DFT (r2SCAN) run on CaCuMg6O8 in P4/mmm finished: TMF = 414 K, Curie-Weiss temperature θCW = 414 K, magnon band width = 529 meV
r2SCAN+rVV10 and r2SCAN run on molybdenum telluride MoTe2 in #187 finished: peak center of the strongest Raman line = 177 cm⁻¹, area % of the strongest Raman peak = 93, absolute Raman scattering efficiency of the strongest line = 6000 ×10⁻⁹ per cm per sr, summed Raman efficiency ΣS_i (all peaks) = 6500 ×10⁻⁹ per cm per sr, directionally averaged high-frequency permittivity = 14.43; vs experiment: MoTe2 (2H, P63/mmc): electronic permittivity = 8.4 (along c, 77 K, derived from reflectance at 1.6 um, liquid-nitrogen temperature)